Simulation summary

Q: What does r2SCAN give for YbPS<sub>3</sub> in P2<sub>1</sub>/c?
A: The Yb 5d electron count per atom (filled states) is 1.3, the Yb 4f electron count per atom (filled states) is 13.9, the occupied Yb 4f band center relative to the valence band maximum is -0.06 eV, the P 3p electron count per atom (filled states) is 2.8, the S 3p electron count per atom (filled states) is 4.5 and the occupied S 3p band center relative to the valence band maximum is -4.76 eV.

Q: What does r2SCAN give for IrRuZrY in F-43m?
A: The Y 4d electron count per atom (filled states) is 2.2, the DOS-weighted average of E − E<sub>F</sub> over occupied Y 4d states is -3.07 eV, the Zr 4d electron count per atom (filled states) is 2.8, the DOS-weighted average of E − E<sub>F</sub> over occupied Zr 4d states is -2.96 eV, the Ru 4d electron count per atom (filled states) is 7.4 and the DOS-weighted average of E − E<sub>F</sub> over occupied Ru 4d states is -2.39 eV.

Q: What does r²SCAN+rVV10 give for C14H9NOS in P21?
A: The C 2p electron count per atom (filled states) is 2.8, the occupied C 2p band center relative to the valence band maximum is -4.59 eV, the H 1s electron count per atom (filled states) is 0.7, the occupied H 1s band center relative to the valence band maximum is -5.52 eV, the O 2p electron count per atom (filled states) is 4.5 and the occupied O 2p band center relative to the valence band maximum is -3.42 eV.

Task: estimate the r2SCAN result for Sc<sub>6</sub>CSb<sub>2</sub> in Fm-3m.
Answer: Sb 5p electron count per atom (filled states) 4.0 and DOS-weighted average of E − E<sub>F</sub> over occupied Sb 5p states -3.83 eV

Q: What does r2SCAN give for AlAuNb in P-6m2?
A: The Nb 4d electron count per atom (filled states) is 4.4, the DOS-weighted average of E − E<sub>F</sub> over occupied Nb 4d states is -2.32 eV, the Au 5d electron count per atom (filled states) is 9.5, the DOS-weighted average of E − E<sub>F</sub> over occupied Au 5d states is -5.77 eV, the Al 3p electron count per atom (filled states) is 2.4 and the DOS-weighted average of E − E<sub>F</sub> over occupied Al 3p states is -3.53 eV.

Q: What does r²SCAN+U give for Co<sub>4</sub>Cu<sub>3</sub>LaO<sub>12</sub> in Im-3?
A: The Co 3d electron count per atom (filled states) is 7.1, the occupied Co 3d band center relative to the valence band maximum is -2.78 eV, the O 2p electron count per atom (filled states) is 4.9 and the occupied O 2p band center relative to the valence band maximum is -3.23 eV.

Q: What does r²SCAN+rVV10 give for ZnSr<sub>2</sub>SbP in Cmc2<sub>1</sub>?
A: The Zn 3d electron count per atom (filled states) is 10, the occupied Zn 3d band center relative to the valence band maximum is -7.49 eV, the Sb 5s electron count per atom (filled states) is 1.8, the occupied Sb 5s band center relative to the valence band maximum is -9.19 eV, the Sb 5p electron count per atom (filled states) is 4.8 and the occupied Sb 5p band center relative to the valence band maximum is -2.10 eV.

Task: estimate the r2SCAN result for Pt<sub>2</sub>RuLa<sub>6</sub> in P2<sub>1</sub>/c.
Answer: La 5d electron count per atom (filled states) 2.1, DOS-weighted average of E − E<sub>F</sub> over occupied La 5d states -1.77 eV, La 4f electron count per atom (filled states) 0.2, DOS-weighted average of E − E<sub>F</sub> over occupied La 4f states -2.01 eV, Ru 4d electron count per atom (filled states) 7.4 and DOS-weighted average of E − E<sub>F</sub> over occupied Ru 4d states -2.28 eV

Task: estimate the r2SCAN result for AlCu<sub>3</sub>La<sub>3</sub> in Cmcm.
Answer: Al 3p electron count per atom (filled states) 2.5 and DOS-weighted average of E − E<sub>F</sub> over occupied Al 3p states -1.85 eV

Q: What does r2SCAN give for Pb<sub>3</sub>Ca<sub>5</sub> in P6<sub>3</sub>mc?
A: The Pb 6s electron count per atom (filled states) is 1.8, the occupied Pb 6s band center relative to the valence band maximum is -8.28 eV, the Pb 6p electron count per atom (filled states) is 4.1 and the occupied Pb 6p band center relative to the valence band maximum is -1.38 eV.

Q: What does r²SCAN+U give for K4MnF6 in R-3c?
A: The K 3p electron count per atom (filled states) is 6.0, the occupied K 3p band center relative to the valence band maximum is -12.53 eV, the Mn 3d electron count per atom (filled states) is 5.2, the occupied Mn 3d band center relative to the valence band maximum is -1.84 eV, the F 2p electron count per atom (filled states) is 5.8 and the occupied F 2p band center relative to the valence band maximum is -3.63 eV.

Task: estimate the r2SCAN result for AuNi<sub>6</sub>W in P4/mmm.
Answer: W 5d electron count per atom (filled states) 5.0, DOS-weighted average of E − E<sub>F</sub> over occupied W 5d states -3.90 eV, Ni 3d electron count per atom (filled states) 8.8, DOS-weighted average of E − E<sub>F</sub> over occupied Ni 3d states -2.01 eV, Au 5d electron count per atom (filled states) 9.7 and DOS-weighted average of E − E<sub>F</sub> over occupied Au 5d states -5.14 eV